Calculated properties

MnRhPdSn (I-4m2, no. 119)
functional: r²SCAN
states at the Fermi level per eV per atom of its element (Mn 3d): 0.18
states at the Fermi level per eV per atom of its element (Rh 4d): 0.51
states at the Fermi level per eV per atom of its element (Pd 4d): 0.19
states at the Fermi level per eV per atom of its element (Sn 5s): 0.040
states at the Fermi level per eV per atom of its element (Sn 5p): 0.35

ordered Ac2NOBr0.5Cl0.5 (Cm, no. 8)
functional: GGA-PBEsol
static dielectric constant: 12.5

ThRh2B2C (I4/mmm, no. 139)
functional: r²SCAN
mean Bader basin volume (Th): 19.4 Å³
mean Bader basin volume (Rh): 16.0 Å³
mean Bader basin volume (B): 5.5 Å³
mean Bader basin volume (C): 13.9 Å³

Ti2Rh2In (P4/mbm, no. 127)
functional: r²SCAN
formation energy: -0.69 eV/atom

Na2Te2O5 (C2/c, no. 15), praseodymium at the sodium position, site 8f at 0.17 0.01 0.71
functional: HSE06
remark: further charges may be stable; 4f levels left out
transition level above valence band (+2/0): 2.65 eV
transition level below conduction band (+2/0): 1.44 eV

K2PrInI6 (R3, no. 146)
functional: r2SCAN+rVV10
nearest neighbours (Pr–I): 3.13 Å
nearest neighbours (In–I): 3.35 Å
nearest neighbours (K–I): 3.45 Å

GdAuS2 (R-3m)
functional: r2SCAN+rVV10 shifted to the HSE06 gap
refractive index at long wavelengths: 2.39
electronic permittivity: 5.70
refractive index at 589 nm: 2.54
birefringence at long wavelengths: 0.298
birefringence at 589 nm: 0.340
Abbe number: 11

Cs4KNiO4 (P21/c, no. 14)
functional: r2SCAN+U
formation energy: -1.19 eV/atom